DFT results

OFR2 predicts that Ag1 Mg1 Y2 in P4mm has a volume of 24.9 Å³ per atom.
r²SCAN+rVV10 gives C$_6$H$_{13}$NO$_4$ in P2/c an electrons per atom (filled shells, C 2p) of 2.7, a band centre from the valence band top (filled shells, C 2p) of -4.76 eV, an electrons per atom (filled shells, H 1s) of 0.6, a band centre from the valence band top (filled shells, H 1s) of -5.14 eV, an electrons per atom (filled shells, O 2p) of 4.7 and a band centre from the valence band top (filled shells, O 2p) of -3.43 eV.